Computed values

According to r2SCAN, In2GaP3 (space group Imm2) has a magnetic moment per formula unit of 0.00 μB.